Computed values

KNbO3(010) with a PrMg(110) overlayer / r2SCAN+rVV10 (remark: this method failed a lab check: work of separation) / work of separation: 2.33 J/m²
Te(10-10) on a cubic ZnS(110) substrate / r2SCAN+rVV10 with HSE06 band edges / valence offset (film less substrate): 1.74 eV / conduction offset (film less substrate): -1.25 eV
In2Al2N3As (Cmm2), P = 3 GPa / PET-OMat-S (machine-learned potential) / lowest optical phonon at the zone centre (negative if imaginary): 82.64 cm⁻¹
barium azide (P2_1/m), n-type conduction / HSE06 with spin–orbit coupling / Seebeck coefficient at 600 K (doping 1e+18 per cm³): -625 μV/K / Seebeck coefficient at 600 K (doping 1e+19 per cm³): -427 μV/K / Seebeck coefficient at 600 K (doping 1e+20 per cm³): -232 μV/K / Seebeck coefficient at 600 K (doping 1e+21 per cm³): -75 μV/K
rock-salt yttrium nitride (Fm-3m), N vacancy hopping, ion charge: -3, path: the easiest / r2SCAN on a learned potential's paths / migration barrier: 2.58 eV
silver nitrate (R3c), n-type conduction / HSE06 with spin–orbit coupling / highest power factor over relaxation time (300 K): 7.3 ×10¹⁰ W/(m K² s) / highest power factor over relaxation time (600 K): 20 ×10¹⁰ W/(m K² s) / highest power factor over relaxation time (900 K): 34 ×10¹⁰ W/(m K² s)
Ti2Si (I4/mcm) / PBEsol+DMFT / largest lasting moment of a d shell in the paramagnet: 0.089 μB / largest instantaneous moment of a d shell: 1.645 μB / mass enhancement of the quasiparticles: 1.170
Tm2YbS4 (Pnma) / r²SCAN / bulk over shear modulus: 1.85 / longitudinal sound speed: 4.33 km/s / transverse sound speed: 2.43 km/s / mean sound speed: 2.70 km/s / Debye temperature: 285 K / minimum lattice thermal conductivity: 0.64 W/(m K)
AuInS2 (R-3m), temperature: 300 K / r²SCAN / lattice thermal conductivity within one 100 nm grain (a): 3.6 W/(m K) / lattice thermal conductivity within one 100 nm grain (b): 3.6 W/(m K) / lattice thermal conductivity within one 100 nm grain (c): 8.7 W/(m K)
hexagonal antiperovskite Ba3SbN (P6_3/mmc) / HSE / calculated band gap: 1.48 eV
Cu3B7O13Br (F-43c) / r2SCAN+U / mean spins with what they induce (Cu): 1 μB
nitrosyl chloride (P2_1/c) / r2SCAN+rVV10 / mean Bader basin volume (N): 11.0 Å³ / mean Bader basin volume (Cl): 29.4 Å³ / mean Bader basin volume (O): 14.2 Å³